## WOsLiO$_6$ (space group P$\bar{4}$2$_1$m, #113)
r2SCAN+U results
cell volume V (18 atoms): 196.2 Å³
volume per atom: 10.90 Å³

## Zn$_3$PAs (space group Cmme, #67)
PET-MAD-S 1.6 (machine-learned potential) results
unit cell volume (Z = 4): 379.4 Å³

## Na3IrB (space group P4/nmm)
r2SCAN meta-GGA results
cell volume (10 atoms): 263.0 Å³

## AlBN$_2$ (space group Pmc2$_1$, #26)
CHGNet 0.3.0+D3(BJ) (machine-learned potential) results
cell volume (Z = 2): 63.91 Å³
volume per atom: 7.989 Å³

## TaNi$_2$Si (space group P6$_3$/mmc, #194)
r2SCAN meta-GGA results
unit-cell volume: 101.6 Å³
number of formula units Z: 2

## hcp W
DFT-LDA results
cell volume V: 31.45 Å³
number of atoms in the cell: 2

## Zn$_2$Co$_2$La$_3$ (space group C2/m, #12)
r2SCAN meta-GGA results
cell volume (Z = 2): 336.8 Å³

## In2Al4P3Sb3 (space group P3m1)
r2SCAN meta-GGA results
cell volume V: 318.1 Å³
number of atoms in the cell: 12

## Zr$_3$N$_4$ (space group R$\bar{3}$m, #166)
DFT (PBEsol) results
unit cell volume (hexagonal axes, 21 atoms): 286.2 Å³

## B2 NiMn (space group Pm-3m)
OFR2 results
unit-cell volume (2 atoms): 23.96 Å³
volume per atom: 11.98 Å³

## G-phase Ni$_{16}$Nb$_6$Si$_7$
r2SCAN meta-GGA results
unit cell volume: 1392 Å³
number of formula units Z: 4

## Ga$_2$ZnMg$_3$P$_2$N$_8$ (space group P1, #1)
r2SCAN meta-GGA results
volume of the unit cell (16 atoms): 174.1 Å³

## body-centered cubic Pt
r2SCAN meta-GGA results
unit-cell volume (2 atoms): 30.96 Å³
volume per atom: 15.48 Å³

## GaZnRhIr (space group F$\bar{4}$3m, #216)
r2SCAN meta-GGA results
unit-cell volume (Z = 4): 217.1 Å³

## MoPrO$_4$Cl (space group P2$_1$/c, #14)
r2SCAN meta-GGA results
volume of the unit cell: 885.4 Å³
number of formula units Z: 8

## GaAl$_3$Cu$_4$Ge$_4$ (space group I4mm, #107)
AM05 results
volume of the conventional unit cell: 371.3 Å³
number of formula units Z: 2
volume per atom: 15.47 Å³

## RDP (RbH$_2$PO$_4$) (space group I$\bar{4}$2d, #122)
DFT (PBEsol) results
unit-cell volume: 417.0 Å³
number of formula units Z: 4

## ZnCuPtTa (space group F$\bar{4}$3m, #216)
PET-MAD-S 1.6 (machine-learned potential) results
unit cell volume (Z = 4): 237.5 Å³

## Ge$_3$Sb$_4$ (space group P31c, #159)
MACE-MPA-0 (machine-learned potential) results
cell volume V (Z = 4): 883.0 Å³
volume per atom: 31.54 Å³

## Mg4RhNi2Ag (space group R-3m)
PET-OMat-S (machine-learned potential) results
cell volume (hexagonal axes): 369.2 Å³
number of atoms in the cell: 24

## ZnSrSO$_5$ (space group C2/c, #15)
PET-OMat-S (machine-learned potential) results
volume of the unit cell: 368.2 Å³
number of atoms in the cell: 32
volume per atom: 11.51 Å³

## ReZrB$_4$ (space group Cmmm, #65)
r2SCAN meta-GGA results
unit cell volume (24 atoms): 233.3 Å³

## Sc$_5$As$_2$S (space group Pnma, #62)
r2SCAN meta-GGA results
volume of the conventional unit cell (32 atoms): 605.8 Å³
volume per atom: 18.93 Å³

## PdCs$_2$Br$_6$ (space group I4/mmm, #139)
r2SCAN+rVV10 results
unit-cell volume (18 atoms): 581.8 Å³
volume per atom: 32.32 Å³